DFT results

formula, symmetry, system, theory, remark, heat of formation [eV per atom], lab value
Cu3AsS4, I-42m, -, HSEsol, -, -0.33, "Cu3AsS4 (enargite, Pmn21): formation enthalpy = -179 kJ/mol (298.15 K)"
Mg₂SiGeP₂As₂, #1, "P1-type order, 58% pairs of dissimilar atoms", MS1, doubtful: it includes the strain energy of another functional's geometry, -0.39, -
SrPd2Al, R-3m, -, r2SCAN meta-GGA, -, -0.77, -
Zr2SiN4, Fd-3m, -, r2SCAN meta-GGA, -, -1.32, -
Mg₂Pt₃As, #166, -, MS-PBEl, -, -0.69, -
Sr₂Zn₃Ga₅, #115, -, r2SCAN meta-GGA, -, -0.41, -
V5Mn6Ga, Immm, -, r2SCAN meta-GGA, -, -0.26, -
RbAg3Al2, P6/mmm, -, r2SCAN meta-GGA, -, 0.03, -